compound, symmetry, system, theory, remark, result
Ca2SiS4, Pnma, "S(Si), in the growth regime where the defect forms most readily", r²SCAN with HSE06 band edges, -, formation energy with Fermi level at valence band top (charge +2) 0.28 eV; formation energy with Fermi level at valence band top (charge +1) 1.11 eV; formation energy with Fermi level at valence band top (charge 0) 2.32 eV; formation energy with Fermi level at valence band top (charge -1) 4.56 eV; formation energy with Fermi level at valence band top (charge -2) 6.98 eV; formation energy with Fermi level at valence band top (charge -3) 10.68 eV
alpha-Si3N4, -, "Zn(Si), Wyckoff 6c, x = 0.09, y = 0.83, z = 0.29, in the chemical potential limit that most favors the defect", r²SCAN with HSE06 band edges, further charges may be stable, formation energy with Fermi level at valence band top (charge -1) 6.12 eV; formation energy with Fermi level at valence band top (charge -2) 8.09 eV
In6WO12, R-3, "interstitial H, in the growth that favours it most", r²SCAN with HSE06 band edges, further charges may be stable, formation energy with Fermi level at valence band top (charge +1) -2.25 eV; formation energy with Fermi level at valence band top (charge 0) 1.28 eV; formation energy with Fermi level at valence band top (charge -1) 5.54 eV
thulium uranium oxide (Tm6UO12), R-3, "Zr(Tm), in the growth regime where the defect forms most readily", r²SCAN with HSE06 band edges, "further charges may be stable; Its formation energy is below zero at every Fermi level, so either the crystal takes up this defect in bulk, or a competing phase that would limit it isn't listed", formation energy with Fermi level at valence band top (charge +1) -2.95 eV; formation energy with Fermi level at valence band top (charge 0) -0.27 eV
CaZn2Sb2, P-3m1, "interstitial Zn, in the growth that favours it most", r²SCAN+rVV10 with HSE06 band edges, further charges may be stable, formation energy with Fermi level at valence band top (charge +2) 1.54 eV; formation energy with Fermi level at valence band top (charge 0) 1.33 eV
CuMgVO4, Cmcm, "Mg vacancy, in the growth that favours it most", r²SCAN with HSE06 band edges, further charges may be stable, formation energy with Fermi level at valence band top (charge -1) 1.98 eV; formation energy with Fermi level at valence band top (charge -2) 3.35 eV
barium strontium fluoride (BaSr2F6), I4/mmm, "v(Ba), in the growth regime where the defect forms most readily", r²SCAN with HSE06 band edges, further charges may be stable, formation energy with Fermi level at valence band top (charge -1) 4.43 eV; formation energy with Fermi level at valence band top (charge -2) 7.63 eV
Ge3Si13, P1, "P on Ge's site, site 1a at 0 0 0, in the growth that favours it most", r²SCAN with HSE06 band edges, further charges may be stable, formation energy with Fermi level at valence band top (charge +1) -0.25 eV; formation energy with Fermi level at valence band top (charge 0) 0.83 eV
bismuth copper platinum sulfide (BiCuPtS3), P2_12_12_1, "Pt(Bi), in the growth regime where the defect forms most readily", r²SCAN with HSE06 band edges, further charges may be stable, formation energy with Fermi level at valence band top (charge -1) 1.84 eV
weberite-type TaY3O7, C222_1, "Ta(i), in the growth regime where the defect forms most readily", r²SCAN with HSE06 band edges, -, formation energy with Fermi level at valence band top (charge +5) -13.54 eV; formation energy with Fermi level at valence band top (charge +4) -10.09 eV; formation energy with Fermi level at valence band top (charge +2) -2.93 eV; formation energy with Fermi level at valence band top (charge 0) 4.33 eV; formation energy with Fermi level at valence band top (charge -1) 8.28 eV
InSiTe, R-3m, "O(Te), in the growth regime where the defect forms most readily", r²SCAN+rVV10 with HSE06 band edges, -, formation energy with Fermi level at valence band top (charge 0) 1.78 eV
ScCa2SbO6, P2_1/c, "v(Sc), in the growth regime where the defect forms most readily", r²SCAN with HSE06 band edges, further charges may be stable, formation energy with Fermi level at valence band top (charge +1) 4.25 eV; formation energy with Fermi level at valence band top (charge 0) 5.83 eV; formation energy with Fermi level at valence band top (charge -1) 7.79 eV; formation energy with Fermi level at valence band top (charge -2) 8.54 eV; formation energy with Fermi level at valence band top (charge -3) 10.48 eV